compound; space group; functional; remark; total spin moment per formula unit [μB]
F6 Nb1 Ti1; Fm3̄m; r2SCAN meta-GGA; "doubtful: a missing or small moment may come from starting with too little spin, or none; another spin order may be lower"; 1.08
Ba1 F4 Zn1; Cmc2₁; r2SCAN meta-GGA; -; 0.00
O6 Ru1 Ti1 Y1; P2/c; HSE06 hybrid DFT; -; 0.00
Ca2 P2 Sr1; P3̄m1; r2SCAN meta-GGA; -; 0.00
Mg2MnGa3; Cmcm; r2SCAN meta-GGA; -; 0.00
Ac2 Ca3 Sn4; P2₁/c; r2SCAN meta-GGA; -; 0.00
Mn1 Na2 Ni1 O3; P2₁2₁2₁; PBE+U; -; 0.00
Y3Fe5O12; Ia-3d; r2SCAN+U; -; 5.0
Ce1 Rh1 Si1; Pnma; r2SCAN meta-GGA; -; 0.00
Cl1 Cs2 H2 O6 P2 Sc1; P3̄m1; r2SCAN meta-GGA; -; 0.00
Hg2 Pd2 S1 Se3; P1; optB86b-vdW; -; 0.00
Co1 Fe1 Ni1 Pd1; Pmmm; RPBE; another spin order may be lower; 5.79
Fe14 Ga1 Mn1; Cmmm; r2SCAN meta-GGA; -; 39.74
Lu1 Mn1 O3; Pnma; DFT (PBE); -; 0.00
Ni3Ir7; C2/m; r2SCAN meta-GGA; -; 4.87
LaRh3B2; P6/mmm; r2SCAN meta-GGA; -; 0.00
Ni1 Te2 Zr2; P3̄m1; DFT-LDA; -; 0.00
KHCO3; P21/c; r2SCAN+rVV10; -; 0.00
Se4 V1 W1; Cmmm; revTPSS; another spin order may be lower; 1.02
V2RuIr; Cmcm; r2SCAN meta-GGA; -; 0.00
Ag2 O13 S4; P1; r2SCAN+rVV10; -; 0.00
F2 Hg1 Rb2; P4/nmm; r2SCAN meta-GGA; -; 0.00
SrSi8; R-3m; r2SCAN meta-GGA; -; 0.00
Hf3 P4; Cmmm; r2SCAN+rVV10; -; 0.00
(NH4)7Li(NH3)(IO4)8; P1; HSE06+D3; -; 0.00
rock-salt CoO; Fm3̄m; MS2; in its own antiferromagnetic order; 0.00
V4O4Cl; Pmmn; r2SCAN+rVV10; -; 0.00
C2 Cr1 Hf4 N4 Ti1; Amm2; DFT-LDA; "doubtful; another spin order may be lower"; 2.24
Cs3 Fe1 Se4; I4/mmm; PBEsol+SOC; not the ground state; 3.85
Fe2 Ge3 Na1 O9; P1̄; r2SCAN meta-GGA; another spin order may be lower; 0.81
B4 Bi1 O12 Sc3; R32; HSE06 hybrid DFT; -; 0.00
Cu1 Mn1 Ni2; Cmmm; DFT-LDA; -; 0.00